r²SCAN+rVV10 predicts that Pa5Bi3 in P63/mcm has a density of 13.24 g/cm³, an energy above competing phases of 179 meV/atom, a cohesive energy of 5.30 eV/atom and a states at Fermi level of 1.20 per eV per atom. DFT (r2SCAN) predicts that rhombohedral Ba3EuO3Cl3 in R3, No. 146 has a density of 4.65 g/cm³, an energy above competing phases of 153 meV/atom and a cohesive energy of 4.91 eV/atom. DFT (PBE) predicts that BaMn2S3 in Cmcm has a density of 4.17 g/cm³, an energy above competing phases of -22 meV/atom and a cohesive energy of 4.33 eV/atom. DFT (PBEsol) gives A15 Mo3Sn in Pm-3n, No. 223 a density of 10.41 g/cm³ and a states at Fermi level of 0.57 per eV per atom. DFT (r2SCAN) predicts that Mg3Cd in P63/mmc has a density of 3.60 g/cm³, an energy above competing phases of -8 meV/atom, a cohesive energy of 1.63 eV/atom and a states at Fermi level of 0.28 per eV per atom. r²SCAN+U gives monoclinic Lu5Fe2O12 in C2, No. 5 a density of 8.59 g/cm³ and an energy above competing phases of 7 meV/atom. r²SCAN+rVV10 gives triclinic Na5Fe4O8 in P1, No. 1 a density of 3.53 g/cm³ and a cohesive energy of 4.49 eV/atom. r²SCAN+rVV10 predicts that trigonal TaSiC2 in P3m1, No. 156 has a density of 8.91 g/cm³, an energy above competing phases of 193 meV/atom, a cohesive energy of 7.47 eV/atom and a states at Fermi level of 0.20 per eV per atom. DFT (r2SCAN) predicts that hexagonal KAuPo in P6_3/mmc, No. 194 has a density of 7.30 g/cm³, an energy above competing phases of -26 meV/atom, a cohesive energy of 2.79 eV/atom and a states at Fermi level of 0.05 per eV per atom. DFT (r2SCAN) predicts that Al2Cr2S5 in R-3m has a density of 3.00 g/cm³, an energy above competing phases of 33 meV/atom, a cohesive energy of 4.28 eV/atom and a states at Fermi level of 0.15 per eV per atom. optB86b-vdW gives orthorhombic tin(II) chloride fluoride (SnClF) in Pnma, No. 62 a density of 4.34 g/cm³ and an energy above competing phases of -8 meV/atom. r²SCAN+D4 gives tetragonal PTeO4F in P4/n, No. 85 a density of 4.13 g/cm³ and an energy above competing phases of -26 meV/atom.